According to r²SCAN, Na2Sc2RuO6 (C2/m) has a unit-cell volume (Z = 2) of 273.5 Å³ and a volume per atom of 12.43 Å³.